DFT results

[HISS] Gd6GeTe3Se2 (C2/m) (remark: not the ground state): volume = 27.7 Å³ per atom